{"formula": "intermetallic Pd2InGa2", "sg": "P-3m1, trigonal", "xc": "r2SCAN", "Ga 4s PDOS per atom integrated over occupied states": 1.1, "occupied Ga 4s band center relative to the Fermi level [eV]": -6.45, "Ga 4p PDOS per atom integrated over occupied states": 2.0, "occupied Ga 4p band center relative to the Fermi level [eV]": -3.47}